DFT results

compound; space group; functional; result
BaPtGe2; R-3m; vdW-DF3-opt1; "cell volume V (hexagonal axes) 278.0 Å³; number of atoms in the cell 12"
filled Re3B-type V3PN; -; DFT (PBEsol); "unit cell volume (20 atoms) 215.8 Å³; volume per atom 10.79 Å³"
Th2Ag; #140; r2SCAN meta-GGA; "volume of the conventional unit cell 336.2 Å³; number of atoms in the cell 12; volume per atom 28.02 Å³"
Sc2PS; #123; DFT-LDA; "conventional cell volume (Z = 1) 68.59 Å³; volume per atom 17.15 Å³"
ScAuSi; #186; r2SCAN meta-GGA; cell volume (Z = 2) 106.6 Å³
ordered Cd0.75Zn0.25S; #31; r2SCAN+rVV10; "conventional cell volume 375.5 Å³; number of atoms in the cell 16"
Y2Sc3GaN6; #12; DFT (PBEsol); "unit cell volume 288.5 Å³; number of formula units Z 2"
Sr2Cu2O3; C2/m; r2SCAN meta-GGA; volume of the unit cell (Z = 2) 256.1 Å³
Zr2SnB; #166; MACE-MPA-0 (machine-learned potential); "volume of the conventional unit cell (hexagonal axes) 229.9 Å³; number of formula units Z 3"
ordered InTe0.5Se0.25S0.25; #156; PBE+D3(BJ); unit cell volume (8 atoms) 252.7 Å³
LiMgSb; #186; r2SCANh; "cell volume V 145.7 Å³; number of formula units Z 2"
Ti4SiN2; #194; r2SCAN meta-GGA; unit-cell volume (Z = 2) 171.9 Å³
AlB2-type zirconium boride; -; HISS; volume of the conventional unit cell (3 atoms) 30.26 Å³
Ag3AuIn8; #72; PET-MAD-S 1.6 (machine-learned potential); "unit cell volume 1080 Å³; number of formula units Z 4"
CsSc8ThGe2N6; #59; r2SCAN meta-GGA; cell volume (Z = 2) 618.1 Å³
ordered Hf0.75Ti0.25O2; #115; PET-OMat-S (machine-learned potential); unit-cell volume (12 atoms) 131.9 Å³